Crystal  Symmetry  Method  Result
SrCaO2  P4/mmm  MACE-MPA-0 (machine-learned potential)  conventional cell volume 63.72 Å³; number of formula units Z 1; volume per atom 15.93 Å³
BaTaIrO6  P312  DFT-PBEsol  conventional cell volume (Z = 1) 138.2 Å³
cadmium silicon phosphide  P-4m2, #115  DFT (r2SCAN)  conventional cell volume (4 atoms) 84.93 Å³
Bi2CoIrSe2 (bismuth cobalt iridium selenide)  P21, #4  r2SCAN+rVV10  conventional cell volume 249.7 Å³; number of formula units Z 2
La7B (lanthanum boride)  P-31m, #162  DFT (r2SCAN)  conventional cell volume 2188 Å³; number of formula units Z 8; volume per atom 34.19 Å³
Sr2CuGa2P3 (strontium copper gallium phosphide)  P-6m2, #187  DFT (r2SCAN)  conventional cell volume (8 atoms) 174.9 Å³; volume per atom 21.86 Å³
LaRhAs (lanthanum rhodium arsenide)  I41md, #109  HISS  conventional cell volume 260.2 Å³; number of formula units Z 4
indium(I) tetrafluoroborate  I-42m, #121  DFT (r2SCAN)  conventional cell volume 209.4 Å³; number of atoms in the cell 12
Ta2NbC3  P-62m  PET-OMat-S (machine-learned potential)  conventional cell volume (6 atoms) 69.92 Å³
Pb2Al2O5 (lead aluminum oxide)  Immm, #71  SOGGA  conventional cell volume 365.9 Å³; number of formula units Z 2
BiAlO3 (bismuth aluminum oxide)  Pnma, #62  DFT-PBEsol  conventional cell volume (Z = 4) 216.0 Å³
AlB2P3  P63mc, #186  MS-B86bl  conventional cell volume (Z = 2) 174.4 Å³
MgAg intermetallic  P3m1, #156  DFT (LDA)  conventional cell volume 213.4 Å³; number of atoms in the cell 12
ZnSnS2 (zinc tin sulfide)  C2/m, #12  PET-OMat-S (machine-learned potential)  conventional cell volume 338.3 Å³; number of atoms in the cell 16; volume per atom 21.15 Å³
chalcopyrite copper indium telluride  -  PBE+D3  conventional cell volume (16 atoms) 478.2 Å³
Cs2MnTaS4 (cesium manganese tantalum sulfide)  Fddd, #70  r2SCAN+rVV10  conventional cell volume (Z = 8) 1964 Å³; volume per atom 30.69 Å³